Calculated properties

silver gallium ditelluride in I4̄2d, temperature: 300 | Boltzmann equation in r²SCAN+rVV10 | direction-averaged lattice thermal conductivity κ_L at room temperature from dispersion-corrected r2SCAN 1.56 W/(m·K) | smallest eigenvalue of the κ_L tensor at room temperature (r2SCAN-BTE) 1.52 W/(m·K) | ratio of maximum to minimum directional lattice thermal conductivity at room temperature from the Boltzmann transport equation with the r2SCAN functional 1.04 | average phonon linewidth-to-frequency ratio at room temperature from the Boltzmann transport equation with r2SCAN 3.33 % | ratio of coherence conductivity κ_c to total lattice thermal conductivity κ_L at room temperature (BTE with the r2SCAN functional) 5.81 %; vs measured: thermal conductivity = 1 W/(m K) (chalcopyrite, 300 K)